compound & space group & theory & calculated direct bandgap E_g,dir (G0W0 with SOC) [eV] & calculated G₀W₀+SOC gap difference E_g(direct) − E_g(fundamental) [eV] \\
\hline
NbO6Pb2Y & C2/c, #15 & G0W0 from r2SCAN (with r2SCAN's spin-orbit coupling added) & 3.67 & 0.02 \\
ZnInGaO4 & R3m & G0W0 from r2SCAN (with r2SCAN's spin-orbit coupling added) & 3.46 & 0.00 \\
AlInMgS4 & Imma, #74 & G0W0 from r2SCAN (with r2SCAN's spin-orbit coupling added) & 2.65 & 0.00 \\
tetragonal OSZr & - & G0W0 from r2SCAN (with r2SCAN's spin-orbit coupling added) & 1.80 & 0.00 \\
GeO12PbTi2W2 & Pc, #7 & G0W0 from r2SCAN (with r2SCAN's spin-orbit coupling added) & 3.09 & 0.00 \\
HgNa4P2 & R-3m, #166 & G0W0 from r2SCAN (with r2SCAN's spin-orbit coupling added) & 2.46 & 0.43 \\
BeGa2P4Sn & I-42m, #121 & G0W0 from r2SCAN (with r2SCAN's spin-orbit coupling added) & 2.13 & 0.09 \\